Sn5C4Ge (R3m) was studied in LDA, where its conventional cell volume (hexagonal axes) equals 512.5 Å³ and its number of formula units Z equals 3.

Within r2SCAN, trigonal SrScPt$_{2}$Ga$_{2}$ (P$\bar{3}$m1, trigonal) is found to have a conventional cell volume (6 atoms) of 124.0 Å³.

Within rSCAN, cubic Cu$_{7}$Si (Fm$\bar{3}$m, cubic) is found to have a conventional cell volume (32 atoms) of 371.9 Å³.

rhombohedral Ca$_{2}$Pb$_{6}$Sn$_{11}$O$_{30}$ (R$\bar{3}$, rhombohedral) was studied in r²SCAN+rVV10, where its conventional cell volume (hexagonal axes, Z = 3) equals 2323 Å³ and its volume per atom equals 15.80 Å³.

Within r²SCAN+rVV10, monoclinic Li$_{2}$Si$_{6}$O$_{13}$ (C2, monoclinic) is found to have a conventional cell volume (Z = 4) of 1082 Å³.

Within r2SCAN, MnSiO3 (R-3) is found to have a conventional cell volume (hexagonal axes) of 283.4 Å³, a number of formula units Z of 6 and a volume per atom of 9.447 Å³.

Within PBEsol, La5AgSe8 (I-4) is found to have a conventional cell volume (Z = 2) of 708.7 Å³.

trigonal ZnTa$_{2}$O$_{6}$ (P$\bar{3}$, trigonal) was studied in r2SCAN, where its conventional cell volume equals 104.1 Å³, its number of atoms in the cell equals 9 and its volume per atom equals 11.57 Å³.

orthorhombic Al$_{4}$GaN$_{5}$ (Immm, orthorhombic) was studied in HSE06, where its conventional cell volume equals 168.5 Å³, its number of atoms in the cell equals 20 and its volume per atom equals 8.423 Å³.

rhombohedral Li$_{2}$HfI$_{6}$ (R$\bar{3}$, rhombohedral) was studied in r²SCAN+D4, where its conventional cell volume (hexagonal axes, 27 atoms) equals 938.2 Å³ and its volume per atom equals 34.75 Å³.

MgCdTe2 (R3m) was studied in PBE, where its conventional cell volume (hexagonal axes, 12 atoms) equals 424.1 Å³ and its volume per atom equals 35.34 Å³.

Within r²SCAN+rVV10, monoclinic Rb$_{3}$LiU$_{2}$Te$_{6}$ (C2/m, monoclinic) is found to have a conventional cell volume of 889.4 Å³, a number of atoms in the cell of 24 and a volume per atom of 37.06 Å³.

Within rev-vdW-DF2, tetragonal TiMoZn$_{4}$ (P4/mmm, tetragonal) is found to have a conventional cell volume (Z = 1) of 87.67 Å³ and a volume per atom of 14.61 Å³.

Within MACE-MPA-0 (machine-learned potential), monoclinic IrIn$_{2}$ (C2/m, monoclinic) is found to have a conventional cell volume (Z = 4) of 249.3 Å³ and a volume per atom of 20.77 Å³.

trigonal Cd$_{6}$S$_{5}$Se (P3m1, trigonal) was studied in LDA, where its conventional cell volume (12 atoms) equals 294.1 Å³.

CaNiPb (P4/nmm) was studied in OFR2, where its conventional cell volume equals 136.1 Å³ and its number of atoms in the cell equals 6.